Computed values

## Mg₄Pd₅Au (P4/mmm)
DFT-PBEsol results
unit cell volume: 155.8 Å³
number of formula units Z: 1
volume per atom: 15.58 Å³

## rock salt uranium monobismuthide
DFT-HSE06 results
unit cell volume (Z = 4): 277.3 Å³

## SrO2 (Pnma)
DFT-PBEsol results
unit cell volume: 205.3 Å³
number of atoms in the cell: 12
volume per atom: 17.11 Å³

## Pd₂BrCl₃ (P1̄)
r²SCAN+rVV10 results
unit cell volume (12 atoms): 286.6 Å³